| compound | space group | method | remark | E_form [eV per atom] | lab value |
|---|---|---|---|---|---|
| Y2Ni2Si | Immm | DFT (r2SCAN) | - | -0.64 | - |
| Ba4TiAs4 | P-43n | HSEsol | - | -1.28 | - |
| Fe2YGe2 | I4/mmm | DFT (r2SCAN) | - | -0.47 | - |
| BeNaN | Cmce | DFT (r2SCAN) | - | -0.75 | - |
| RuCoZr2 | Fm-3m | DFT (r2SCAN) | - | -0.49 | - |
| ZnCu2Hf | Fm-3m | DFT (r2SCAN) | - | -0.21 | - |
| Pd14InAl | P4/mmm | DFT (r2SCAN) | - | -0.28 | - |
| Sn3WS6Te2 | P3m1 | r²SCAN+rVV10 | - | -0.25 | - |
| KBeP | P-6m2 | vdW-DF2 | - | -0.60 | - |
| K3Ce2ScS6 | C2/m | r²SCAN+rVV10 | - | -2.09 | - |
| Ca2TeSe | R3m | r²SCAN+rVV10 | - | -1.78 | - |
| LaCu2Sb2O4Te2 | I4/mmm | r²SCAN+rVV10 | - | -1.45 | - |
| GaSbO4 | P21/c | DFT (r2SCAN) | - | -1.79 | - |
| Sn2Ca3O7 | I4/mmm | r²SCAN+rVV10 | doubtful: it includes the strain energy of another functional's geometry | -2.59 | - |
| W2V4Nb3 | P-3m1 | DFT (r2SCAN) | - | 0.01 | - |
| Fe9Zr2Hf | R-3m | DFT (r2SCAN) | - | -0.13 | - |
| Al3GaTe10 | Cm | rev-vdW-DF2 | - | -0.29 | - |
| Föppl-structure Li2O2 | - | DFT (r2SCAN) | - | -1.53 | formation enthalpy -634.3 kJ/mol, or -1.6435 eV/atom (298 K) |
| InRhNb | P63/mmc | DFT (r2SCAN) | - | -0.39 | - |
| Ag3CaGe | P4mm | hybrid DFT (HSE06) | - | -0.17 | - |
| Ti2Sc2SbAs | I4mm | DFT (r2SCAN) | - | -0.94 | - |
| Hg4Na3CsF12 | Im-3 | DFT (r2SCAN) | - | -2.12 | - |
| Sn2Mn8B3 | Pmmn | DFT (r2SCAN) | - | -0.17 | - |
| TiZrRb4Sb4 | I222 | PET-OMat-S (machine-learned potential) | - | -0.46 | - |
| Ga2Rh3Ba | P6/mmm | DFT (r2SCAN) | - | -0.67 | - |
| CuPtZr4 | I422 | r²SCAN+rVV10 | - | -0.49 | - |
| Mg2PSe | Cm | DFT (r2SCAN) | - | -0.99 | - |
| Au2MgSr6 | Immm | DFT (r2SCAN) | - | -0.39 | - |
| Al24Zn3O40 | Cm | DFT (r2SCAN) | - | -3.05 | - |
| AuHf5 | P4/mmm | hybrid DFT (HSE06) | - | -0.15 | - |
| ZnRu2Hf | P4/mmm | DFT (r2SCAN) | - | -0.39 | - |
| Na3Li(SO4)2·6H2O | R3c | MS2 | - | -1.37 | - |